| Compound | Space group | System | Method | Result |
|---|---|---|---|---|
| NbSeS | R3m | 2 + 2 superlattice | rVV10 | C33 54.39 GPa; C44 9.45 GPa; ν_VRH 0.287 |
| SrReF6 | R-3m | - | SevenNet-0 (machine-learned potential) | C11 60.52 GPa; C12 85.35 GPa; C13 41.17 GPa; C33 85.28 GPa; C44 2.45 GPa |
| Ti3Au4Al2 | P-3m1 | - | r²SCAN | elastic stiffness C11 214 GPa; elastic stiffness C12 118 GPa; elastic stiffness C13 97.4 GPa; elastic stiffness C33 249 GPa; elastic stiffness C44 26.4 GPa; elastic stiffness C14 -27.1 GPa |
| Sr3Cu3Zn8 | Immm | - | r²SCAN | width of the hyperbolic region 0.00 eV; mean imaginary dielectric constant ε₂ due to interband transitions at wavelengths of 800 to 2500 nm 29 |
| LiSn(PO4)(OH) | P-1 | - | r²SCAN | effective mass of electrons 1.10 m₀ |
| Y3Pd4Sn4 | Immm | - | r²SCAN | ΔEf -0.82 eV per atom |
| AgZn2AlS4 | I-42m | Si_Al | HSE06 | (+1/0) level relative to the valence band maximum 3.04 eV; (+1/0) level's depth below the conduction band minimum 0.04 eV |
| Pd7AuTe2 | I4/mmm | - | r²SCAN | elastic stiffness C11 145 GPa; elastic stiffness C12 129 GPa; elastic stiffness C13 128 GPa; elastic stiffness C33 163 GPa; elastic stiffness C44 47.7 GPa; elastic stiffness C66 36.7 GPa |
| sphalerite-type CdTe | - | H_i–In_Cd | HSE06 | pairing energy ((In_Cd-H_i)•• formed from In_Cd• + H_i•, > 0 is attractive) -0.38 eV; pairing energy ((In_Cd-H_i)× formed from In_Cd• + H_i′, > 0 is attractive) 0.78 eV |
| Y2MgNi3Ge4 | P-4m2 | - | r²SCAN | (ρλ)_max (worst transport axis) 33.5 ×10⁻¹⁶ Ω m² |
| Pd5Al3 | Pbam | - | r²SCAN | maximum phonon energy 43 meV |
| Bi14Mo5O36 | C2 | (100) face, O termination above BiO, from the bulk band edges | r²SCAN | E_vac − E_VBM 6.66 eV |